DFT results

According to DFT-r2SCAN, trigonal PmIr2P2 (#152) (remark: 4f levels left out) has a theoretical band gap Eg of 0.00 eV.
At the DFT-r2SCAN level, rhombohedral Mg3NiAs2 (#160) (no spin) shows a theoretical band gap Eg of 0.00 eV.
At the DFT-HSE06 level, triclinic Ga2SnSiS6 (#1) shows a theoretical band gap Eg of 3.48 eV.
According to DFT-HSE06, monoclinic BiReO4(TeO3) (#4) has a theoretical band gap Eg of 4.17 eV.
According to PBEsol0, tetragonal YScAl2O6 (#121) has a theoretical band gap Eg of 5.37 eV.
At the DFT-HSE06 level, RbEr(SO4)2 (R32) (remark: 4f levels left out) shows a theoretical band gap Eg of 7.70 eV.
Experimentally, Mg2Ge (Fm-3m) has a band gap of 0.57 eV (CaF2 type, indirect, optical). At the DFT-PBEsol level, antifluorite dimagnesium germanide (remark: doubtful: the gap is so narrow that the bands may be crossed or inverted) shows a theoretical band gap Eg of 0.08 eV.
According to DFT-HSE06, cubic BaHfF6 (barium hexafluorohafnate) (#225) has a theoretical band gap Eg of 9.11 eV.
According to DFT-HSE06, orthorhombic BaAg2O4 (#69) has a theoretical band gap Eg of 2.37 eV.
According to DFT-PBEsol, monoclinic KCuO2 (potassium cuprate(III)) (#12) (remark: doubtful) has a theoretical band gap Eg of 0.70 eV.
According to DFT-PBEsol, an isolated sheet of WMoTe4 (+2% biaxial strain in its plane) has a theoretical band gap Eg of 1.01 eV.
Measurements on unstrained SiC (6H, P63mc) find a band gap of 2.86 eV (298 K, indirect). At the PBE0@PBE level, 6H-SiC (P63mc) (+1.5% uniaxial strain along [0001]) shows a theoretical band gap Eg of 3.50 eV.